crystal	symmetry	case	theory	remark	calculated direct band gap [eV]	measured
zinc-blende ZnS	F-43m	+1% biaxial strain in the (001) plane	GW (G0W0@LDA)	-	3.298	unstrained ZnS (β, F-43m): band gap = 3.6 eV (0 K)
Al6P5As	P3m1	-	HSE06@PBE	-	3.022	-
MgZnSe2	P3m1	-1.5% biaxial strain in the (0001) plane	PBEsol	-	1.612	-
CaCl2 (calcium chloride)	Fm-3m	-	HSE06	-	6.411	CaCl2 (Pnnm): band gap = 10.5 eV (single crystal, XPS and quantum yield)
Sn5Ge3O8	Cm	-	HSE06@PBE	doubtful: the cell's symmetry or starting geometry may have kept it from a lower structure	2.483	-
GaBNP	P3m1	-	HSE06@PBE	-	1.360	-
CsAu3Te2	P-3m1	-	PBE0	-	3.546	-
Cu4ICl3	P-43m	-	LDA	-	0.541	-